Simulation summary

r2SCAN meta-GGA predicts that LiAgAl2Te4 (space group I-4) has a conventional cell volume of 486.3 Å³, a number of atoms in the cell of 16 and a volume per atom of 30.39 Å³.

DFT (PBEsol) predicts that hexagonal TaRuSi (space group P-6m2) has a unit cell volume (Z = 1) of 43.57 Å³.